With rev-vdW-DF2, we obtain for SrBiS2F (space group P4/nmm) a volume of the conventional unit cell of 228.3 Å³ and a number of atoms in the cell of 10.

With r2SCAN+D3(BJ), we obtain for Cl3Sb (space group No. 40) (remark: doubtful: it relaxed to a cell whose proportions differ from the given one's by over 8%) a volume of the conventional unit cell of 527.0 Å³ and a number of formula units Z of 4.

Calculations on O2Te (space group No. 60) with DFT (PBE) yield a unit cell volume of 206.3 Å³ and a number of atoms in the cell of 12.

With hybrid DFT (HSE06), we obtain for Rb2InBiI6 (space group R3) a cell volume V (hexagonal axes) of 1490 Å³, a number of atoms in the cell of 30 and a volume per atom of 49.67 Å³.